Simulation summary

crystal	space group	method	remark	result
tetragonal NNa₂Sr₄	#141	r2SCAN meta-GGA	-	volume of the conventional unit cell 1045 Å³; number of formula units Z 4
orthorhombic AlTa	#65	PET-OMAD-S (machine-learned potential)	doubtful: it relaxed to a cell whose proportions differ from the given one's by over 8%	unit cell volume (Z = 2) 65.26 Å³
orthorhombic NiSi	#62	DFT (PBE)	-	cell volume V 97.76 Å³; number of atoms in the cell 8
monoclinic AsSb₂Te₆Tl₃	#12	HSE06 hybrid DFT	-	conventional cell volume 787.2 Å³; number of atoms in the cell 24
orthorhombic AlAuSSe	#31	DFT (PBEsol)	-	unit cell volume 152.8 Å³; number of formula units Z 2
hexagonal ordered Hg₀.₅Mg₀.₅Se	#186	SevenNet-l3i5+D3(BJ) (machine-learned potential)	-	conventional cell volume (8 atoms) 222.6 Å³; volume per atom 27.82 Å³
CsTlCl3	Fm-3m	DFT (PBE)	-	unit cell volume (Z = 8) 1458 Å³; volume per atom 36.45 Å³
trigonal HfSeTe	#156	r²SCAN+rVV10	-	unit cell volume (3 atoms) 84.14 Å³; volume per atom 28.05 Å³
rhombohedral MgS₅Sn₄	#166	HISS	-	unit cell volume (hexagonal axes) 694.8 Å³; number of atoms in the cell 30; volume per atom 23.16 Å³
Mo2Ru	Cmme	DFT (PBEsol)	-	unit-cell volume (12 atoms) 177.4 Å³
tetragonal Al₂BaO₆Zr	#123	MACE-MPA-0 (machine-learned potential)	-	volume of the conventional unit cell (10 atoms) 108.8 Å³
rhombohedral Bi₂SnZn	#160	PET-OMat-S (machine-learned potential)	-	conventional cell volume (hexagonal axes) 433.8 Å³; number of atoms in the cell 12